Calculated properties

| compound | symmetry | theory | average distance from the Hg site to its 12 nearest neighbors [Å] |
|---|---|---|---|
| Cu₃HgZn | C2/c | r²SCAN | 2.716 |